Q: What does r2SCAN+rVV10 give for orthorhombic calcium chloride iodide (space group Pmn2_1, #31)?
A: The density is 3.38 g/cm³, the energy above competing phases is 38 meV/atom and the cohesive energy is 3.95 eV/atom.

Task: estimate the LDA result for tetragonal ordered Na0.2Li0.8 (space group I4/mmm, #139).
Answer: density 0.77 g/cm³ and states at Fermi level 0.45 per eV per atom

When unstrained PbSe (halite, Fm-3m) is measured, the band gap is 0.27 eV.
Task: estimate the WC result for rocksalt lead selenide (space group Fm-3m, #225) (+1.5% uniaxial strain along [001]).
Answer: calculated band gap 0.3 eV

Q: What does r2SCAN+rVV10 give for hexagonal B2 Cl1 Y2 (space group P6_3/mmc, #194)?
A: The energy of formation is -1.2 eV/atom.

Q: What does r2SCAN+D3(BJ) give for tetragonal Al2 As5 Ga2 In1 (space group I-4m2, #119) (+2% biaxial strain in the (001) plane)?
A: The mean electron mass is 0.08 m_e.

Task: estimate the PBE+D3(BJ) result for fcc tin.
Answer: density of states within about 0.2 eV of the Fermi level 0.532 states/eV per atom, mean Fermi velocity 15.03 10⁵ m/s, Drude plasma energy (mean over directions) 11.11 eV, resistivity times mean free path, ρλ (mean over directions) 6.245 10⁻¹⁶ Ω m² and energy relative to the β-tin structure 24.54 meV/atom

Q: What does r2SCAN give for monoclinic Mo2 Nb1 Ti1 (space group P2/m, #10)?
A: The density of states within about 0.2 eV of the Fermi level is 1.094 states/eV per atom, the mean Fermi velocity is 4.033 10⁵ m/s, the shear modulus (Hill average) is 58.15 GPa, the Young's modulus (Hill average) is 159.1 GPa, the Drude plasma energy (mean over directions) is 6.556 eV and the resistivity times mean free path, ρλ (mean over directions) is 6.247 10⁻¹⁶ Ω m².

Q: What does r2SCAN+rVV10 give for trigonal Ba1 Cd1 Li4 (space group P-3m1, #164)?
A: The volume is 28 Å³/atom.

Q: What does PBEsol give for B32 NaIn?
A: The lowest optical phonon at the zone centre (negative if imaginary) is 98.62 cm⁻¹ and the electrons' mean free path at 300 K is 11.90 nm.

Q: What does r2SCAN give for Li3VO4 (space group Pmn21)?
A: The oxidation limit against Li is 3.89 V, the reduction limit against Li is 0.83 V, the capacity for Li of the first step of oxidation is 395 mAh/g and the capacity for Li of the first step of reduction is 395 mAh/g.

Measurements on LiMnO2 (orthorhombic, Pmmn) find a density of 4.2 g/cm³.
Task: estimate the r2SCAN+U+rVV10 result for orthorhombic lithium manganese(III) oxide (space group Pnma, #62).
Answer: density 4.33 g/cm³

Task: estimate the r2SCAN result for NaCaP (space group Amm2).
Answer: Fröhlich coupling α of the electrons 1.06, binding of the electrons' large polaron 34.8 meV, Fröhlich coupling α of the holes 1.95, binding of the holes' large polaron 64.7 meV, mean energy of the longitudinal polar phonons 32 meV and electronic permittivity behind the polarons 6.67

Q: What does HSE06 give for tetragonal Ge1 Si4 Sn1 (space group I-4m2, #119) (+4.5% biaxial strain in the (001) plane, other dimensions held)?
A: The calculated band gap is 0.7 eV.

Task: estimate the r2SCAN result for trigonal potassium lanthanum hexacyanoferrate(II) (space group P-31c, #163).
Answer: density 2.36 g/cm³, energy above competing phases 130 meV/atom and cohesive energy 5.92 eV/atom

Q: What does r2SCAN+rVV10, for the best-conducting or the mean polarisation give for rhombohedral Ir1 K2 Se6 (space group R-3, #148) (remark: above a zero of ε1 at 0.35 eV that is too damped to count)?
A: The energy of the lowest plasmon for the best-conducting or the mean polarisation is 16.33 eV.

Task: estimate the r2SCAN result for Sc2O2(SO4) (space group I-42m).
Answer: energy of formation -2.7 eV/atom

Q: What does r2SCAN+D4 give for rhombohedral F2 Te1 Th1 (space group R3m, #160)?
A: The net moment is 0.0 μB/atom.

Task: estimate the PBEsol result for cubic Au2 In1 Lu1 (space group Fm-3m, #225).
Answer: density of states within about 0.4 eV of the Fermi level 0.366 states/eV per atom

Q: What does r2SCAN+rVV10 give for tetragonal Ag1 Ga1 Hg2 Se4 (space group I-42m, #121)?
A: The energy of formation is -0.4 eV/atom.

Q: What does r2SCAN, quasi-harmonic to first order give for hexagonal B1 Si1 Y1 (space group P-6m2, #187)?
A: The mean linear thermal expansion at 300 K by r2SCAN is 8.3 10⁻⁶/K, the mean linear thermal expansion from 300 to 1000 K by r2SCAN is 9.7 10⁻⁶/K and the mean Grüneisen parameter at 300 K by r2SCAN is 1.48.

Q: What does PBE give for tetragonal rubidium (space group I4/mmm, #139)?
A: The density of states within about 0.2 eV of the Fermi level is 0.744 states/eV per atom and the mean Fermi velocity is 8.797 10⁵ m/s.

Task: estimate the r2SCAN+rVV10 result for tetragonal Cs1 Cu1 Mn2 Sb2 (space group I4mm, #107).
Answer: density 5.83 g/cm³, cohesive energy 3.18 eV/atom and states at Fermi level 0.311 per eV per atom

Q: What does VASP (PBE) give for As in Si(001) under −1% strain exposed to Sb at Δμ_Sb = −0.4 eV?
A: The surface energy is 0.736 J/m², the clearing potential is -0.877 eV, the distance to a phase boundary is 0.48 eV and the segregation energy is -1.12 eV.

Q: What does r2SCAN with independent particles and HSE06's gap give for thiogallate-type cadmium aluminum selenide?
A: The electronic permittivity by independent particles is 5.55, the Abbe number is 13.8, the spread of the onset of absorption between polarisations is 0.02 eV, the limiting solar efficiency of a film 500 nm thick is 3.3 % and the absorption coefficient at 589 nm is 0.00 per μm.